Computed values

Within a learned potential, Zr2TiC3 (P-3m1, No. 164) (pair: Ti Zr) is found to have a minimum MLIP antisite pair formation energy (cells relaxed with the MLIP, not with DFT) of 0.22 eV and an E(lowest other ordering) − E(crystal) from an ML potential (ML-relaxed cells without DFT relaxation, smallest cells only unless clearly negative in another) of 15 meV atom⁻¹.